First-principles data

| crystal | symmetry | case | method | remark | result |
|---|---|---|---|---|---|
| PrAsS | Pnma | CB electrons | r2SCAN+SOC | The undoped crystal's own electrons and holes change the coefficient by 10 μV/K or more up to 10¹⁸ per cm³ at 300 K, up to 10¹⁹ at 600 K and up to 10²⁰ at 900 K, and the second set's often at heavier doping and lower temperature too. Those values hang on the gap, and on giving electrons and holes the same relaxation time. r2SCAN usually makes a gap too narrow. In the DFT code and without spin-orbit coupling, HSE06 gives these bands a gap of 0.05 eV | peak τ-scaled power factor σS²/τ at 300 K 16 ×10¹⁰ W/(m K² s); peak τ-scaled power factor σS²/τ at 600 K 38 ×10¹⁰ W/(m K² s); peak τ-scaled power factor σS²/τ at 900 K 63 ×10¹⁰ W/(m K² s) |
| Nb5O12F | Pmma | - | HSE06 hybrid DFT | - | calculated Eg^dir 3.81 eV; calculated fundamental gap including spin–orbit effects 3.10 eV |
| D022 VNi3 | - | - | r2SCAN meta-GGA | - | basal-plane resistivity scaling figure of merit (ρ0λ) 12.54 10⁻¹⁶ Ω m²; ρ0λ along c 11.46 10⁻¹⁶ Ω m² |
| CeHf7O16 | P-1 | - | r2SCAN meta-GGA | - | one-dimensional rms displacement of Ce atoms at 298 K 0.056 Å; one-dimensional rms displacement of Hf atoms at 298 K 0.054 Å; one-dimensional rms displacement of O atoms at 298 K 0.075 Å |
| K9InSe7 | P21/c | - | r2SCAN+rVV10 | - | Se–Se nearest-neighbor distance 2.45 Å; In–Se nearest-neighbor distance 2.58 Å; K–Se nearest-neighbor distance 3.17 Å |
| Na4Mg3H10 | I4/mmm | - | r2SCAN meta-GGA | - | ΔE_hull 17 meV/atom; cohesive energy (E_coh) 2.21 eV/atom; mass per unit volume 1.47 g cm⁻³ |
| Ag2CdP2S6 | C2/c | sheet, 1 layer | HSE06+D3 | doubtful | hole effective mass (harmonic mean over directions) 0.533 mₑ |
| SrCaAgAs | F-43m | - | HSE06 hybrid DFT | - | calculated VBM–CBM gap 0.16 eV |
| CdPb2SeTe2 | I-4m2 | - | DFT (PBEsol) | - | lowest zone-centre optic mode frequency (negative when imaginary) -25.37 1/cm |
| PuOsB4(010) | Cmmm | 4.7 Å film | DFT-LDA | not the ground state | magnetization M 0.66 μB/atom |
| LaAl3Si2 | P6/mmm | - | r2SCAN meta-GGA | - | unscreened Drude plasma frequency ħω_p 6.11 eV; minimum unscreened plasma energy over polarizations 5.15 eV; lowest volume plasmon energy Ep 14.37 eV; −ε′/ε″ (633 nm) 0.25; solar energy absorption of an opaque layer 31 %; daylight transmittance of a 10 nm film 15 % |
| ZnMnIn2F6 | Fm-3m | - | r2SCAN+U | - | site-averaged Mn spin moment (incl. induced contributions) 5 μ_B |